Ga5PdRu4 (P4/mmm); r²SCAN; hydrostatic bulk modulus: 209 GPa